Task: estimate the r²SCAN with HSE06 band edges result for a Hf-on-La antisite in pyrochlore La₂Hf₂O₇ (growth conditions giving the lowest defect formation energy).
Answer: formation energy in the +1 charge state with the Fermi level at the valence band maximum -3.62 eV, formation energy in the 0 charge state with the Fermi level at the valence band maximum 1.22 eV, formation energy in the -1 charge state with the Fermi level at the valence band maximum 6.38 eV, formation energy in the -2 charge state with the Fermi level at the valence band maximum 11.37 eV and formation energy in the -3 charge state with the Fermi level at the valence band maximum 16.82 eV

Task: estimate the r²SCAN+rVV10 result for BaMo₃Te₃ (space group P6₃/m).
Answer: G 32.9 GPa, Young's modulus 82.7 GPa, Poisson ratio 0.26, ρ_calc 7.39 g/cc, inverse volume compressibility 52.5 GPa and Ranganathan–Ostoja-Starzewski anisotropy index 1.2